First-principles data

According to r2SCAN, Zr2As3Se (space group P4mm, tetragonal) has a mean Bader charge (Zr) of 1.79 e, a mean Bader charge (As) of -0.83 e and a mean Bader charge (Se) of -1.10 e.
At the r2SCAN+rVV10 level, BaPaBr6 (space group C2/m, monoclinic) shows a mean Bader charge (Ba) of 1.60 e, a mean Bader charge (Pa) of 2.33 e and a mean Bader charge (Br) of -0.66 e.
At the r2SCAN level, Sc2Pt2In3Al (space group Cm, monoclinic) shows a mean Bader charge (Sc) of 1.59 e, a mean Bader charge (Pt) of -2.33 e, a mean Bader charge (In) of -0.03 e and a mean Bader charge (Al) of 1.58 e.
At the r2SCAN level, trizirconium tetranitride (space group Fd-3m, cubic) shows a mean Bader charge (Zr) of 2.39 e and a mean Bader charge (N) of -1.79 e.
According to r2SCAN, TaRuRhGa (space group I-4m2, tetragonal) has a mean Bader charge (Ta) of 1.45 e, a mean Bader charge (Ru) of -0.85 e, a mean Bader charge (Rh) of -0.92 e and a mean Bader charge (Ga) of 0.32 e.
At the r2SCAN level, InGa3Sn (space group P-1) shows a mean Bader charge (In) of 0.20 e, a mean Bader charge (Ga) of -0.06 e and a mean Bader charge (Sn) of -0.01 e.
According to r2SCAN, Ca5Zn (space group P4/mmm, tetragonal) has a mean Bader charge (Ca) of 0.41 e and a mean Bader charge (Zn) of -2.05 e.
According to r2SCAN+U, NaMnInF6 (space group P42nm) has a mean Bader charge (Na) of 0.91 e, a mean Bader charge (Mn) of 1.67 e, a mean Bader charge (In) of 2.20 e and a mean Bader charge (F) of -0.80 e.
At the r2SCAN+rVV10 level, Si2Te (space group Cmcm, orthorhombic) shows a mean Bader charge (Si) of 0.25 e and a mean Bader charge (Te) of -0.50 e.
At the r2SCAN+rVV10 level, C26H48N2O4 (space group P-1) shows a mean Bader charge (C) of 0.23 e, a mean Bader charge (H) of 0.03 e, a mean Bader charge (O) of -1.25 e and a mean Bader charge (N) of -1.31 e.
At the r2SCAN+rVV10 level, BaAg2SiTe3Se (space group P1, triclinic) shows a mean Bader charge (Ag) of 0.18 e, a mean Bader charge (Ba) of 1.45 e, a mean Bader charge (Si) of 1.27 e, a mean Bader charge (Te) of -0.67 e and a mean Bader charge (Se) of -1.08 e.
According to r2SCAN, Fe2GeP (space group P21/c, monoclinic) has a mean Bader charge (Fe) of 0.28 e, a mean Bader charge (Ge) of -0.04 e and a mean Bader charge (P) of -0.52 e.